Calculations on BaIrF6 (space group R-3m) (-0.75% biaxial strain in the (11-20) plane) with DFT-PBEsol yield a frequency of the lowest Γ-point optical mode (negative values denote imaginary frequencies) of -31.44 1/cm.
With DFT-HSE06, we obtain for tetragonal Cu1 Gd1 O1 Se1 (space group P4/nmm, No. 129) a frequency of the lowest Γ-point optical mode (negative values denote imaginary frequencies) of 53.87 1/cm.
With PET-OMat-S (machine-learned potential), we obtain for monoclinic As1 S1 Sb1 Te2 (space group Cm, No. 8) (remark: doubtful: it relaxed to a cell whose proportions differ from the given one's by over 8%) a frequency of the lowest Γ-point optical mode (negative values denote imaginary frequencies) of 27.29 1/cm.
With WC, we obtain for L12 TiPd3 (space group Pm-3m, No. 221) (-1% biaxial strain in the (001) plane) a frequency of the lowest Γ-point optical mode (negative values denote imaginary frequencies) of 144.9 1/cm.
Calculations on RbClF2 (space group C2/m) with DFT-PBEsol yield a frequency of the lowest Γ-point optical mode (negative values denote imaginary frequencies) of 70.84 1/cm, a relative permittivity εr (electronic contribution, averaged over directions) of 2.116 and a directionally averaged long-wavelength refractive index of 1.455.
With DFT-r2SCAN, we obtain for MgPbSn2Te4 (space group P2/m) a frequency of the lowest Γ-point optical mode (negative values denote imaginary frequencies) of 14.21 1/cm.
Calculations on monoclinic Al2 As3 Ga2 Sb1 (space group C2, No. 5) (-3% biaxial strain in the (001) plane, other dimensions held) with DFT-r2SCAN yield a frequency of the lowest Γ-point optical mode (negative values denote imaginary frequencies) of 74.54 1/cm.
Calculations on Ba3Mg2Cu2Bi4 (space group P-3m1) with PET-MAD-S 1.6 (machine-learned potential) yield a frequency of the lowest Γ-point optical mode (negative values denote imaginary frequencies) of 33.03 1/cm.